crystal & symmetry & case & method & remark & result \\
\hline
Mg5B4 & R-3m & - & r²SCAN & - & average volume per atom 13.7 Å3/atom \\
Sm$_{2}$Mn$_{3}$Sb$_{4}$S$_{12}$ & C2/m & - & revPBE & - & heat of formation -0.74 eV per atom \\
Ge2AsS2 & C2/m & - & HSE06 & - & theoretical E$_{g}$ 0.00 eV \\
rubidium magnesium oxide Rb$_{2}$Mg$_{2}$O$_{3}$ & P2$_{1}$/c & - & r²SCAN & - & 4p orbital population per Rb atom (occupied states) 6.0; rubidium 4p band centre (filled states only, valence band top at zero) -9.76 eV; 2p orbital population per O atom (occupied states) 5.5; oxygen 2p band centre (filled states only, valence band top at zero) -1.13 eV \\
Sr$_{4}$As$_{2}$O & I4/mmm & fluorine atom occupying an oxygen lattice site ($\mathrm{F_{O}}$) & r²SCAN+rVV10 with HSE06 band edges & further charges may be stable & E$_{c}$ − ε(+/0) 0.01 eV \\
hafnium zirconium nitride HfZr$_{2}$N & C2 & ε_[100] = +0.5%, uniaxial & PBEsol & - & minimum optical phonon frequency ω$_{min}$ at the Γ point (imaginary modes negative) 86.19 cm-1 \\
thionyl fluoride & P2$_{1}$2$_{1}$2$_{1}$ & - & optB86b-vdW & - & magnetic moment per atom 0.00 μB per atom \\
K2NpTiO6 & Fm-3m & - & r²SCAN & - & average volume per atom 13.2 Å3/atom \\
zirconium tin platinum sulfide Zr$_{2}$Sn$_{2}$PtS$_{10}$ & P-3m1 & indium atom occupying a zirconium lattice site ($\mathrm{In_{Zr}}$), 1 in every 6 substituted & r²SCAN+D3(BJ) & - & a 3.644 Å; unit cell dimension c 28.29 Å; average distance from the dopant site to its 6 nearest neighbors 2.620 Å; relative change in volume per atom -1.117 % \\
Te$_{2}$O$_{3}$F$_{2}$ & P-1 & selenium atom occupying an oxygen lattice site ($\mathrm{Se_{O}}$) (site 3 of 3), 1 in every 12 substituted & MACE-MPA-0+D3(BJ) (machine-learned potential) & - & ΔE$_{sub}$ 3.59 eV \\
rubidium cesium potassium fluoride RbCs$_{2}$K$_{2}$F$_{5}$ & C2/m & - & PET-MAD-S 1.6 (machine-learned potential) & - & transverse acoustic velocity v$_{T}$ in polycrystalline form 1.860 km/s; Debye temperature derived from elastic moduli 218.4 K \\
C$_{8}$H$_{14}$MgN$_{4}$O$_{8}$ & P2$_{1}$/c & - & r²SCAN+rVV10 & - & average volume per atom 8.8 Å3/atom \\
amorphous silicon-boron-carbon-nitrogen (41 at.% Si, 14 at.% B, 31 at.% C and 14 at.% N, mass density 2.341 g cm⁻³) & - & - & r²SCAN+rVV10 & a learned potential made the glass & Young's modulus E 184.627 GPa; avg. bond length 1.864 Å; energy of formation -0.020 eV per atom; pressure (−Tr(σ)/3) -8.246 GPa \\
AgPS & Pnma & (010) surface, ending in AgPS over AgPS & r²SCAN & - & out-of-plane displacement of outer silver atoms (positive away from the slab centre) -0.52 Å; out-of-plane displacement of outer phosphorus atoms (positive away from the slab centre) -0.12 Å; out-of-plane displacement of outer sulfur atoms (positive away from the slab centre) 0.21 Å \\
Sn$_{3}$SSe$_{2}$Te$_{3}$ & P3m1 & lattice fixed to that of Pt$_{3}$SSe$_{2}$Te$_{3}$ & r²SCAN+rVV10 & without LO-TO splitting & maximum zone-center phonon frequency (no LO-TO splitting) 285 cm-1 \\
AuN2Te & P-1, triclinic & - & r²SCAN with spin–orbit coupling & The undoped crystal's own electrons and holes change the coefficient by 10 μV/K or more up to 10¹⁸ per cm³ at 600 K and up to 10¹⁹ at 900 K, and the second set's often at heavier doping and lower temperature too. Those values hang on the gap, and on giving electrons and holes the same relaxation time. r2SCAN usually makes a gap too narrow. HSE06 gives these bands a gap of 1.13 eV & intrinsic S at T = 600 K (DOS scattering model) 331 uV/K; intrinsic S at T = 900 K (DOS scattering model) 220 uV/K \\